Simulation summary

1. Y$_2$Cu$_7$Al$_3$ in P2/m, No. 10: r²SCAN ε$_2$^inter(3 eV) 10, ε$_2$^inter(5 eV) 8.0
2. Ba$_2$Ga$_3$Si in Fmmm, No. 69: r²SCAN CIELAB lightness L* 70, CIELAB red-green coordinate a* 5, color parameter b* 1, metric chroma C*$_{ab}$ 5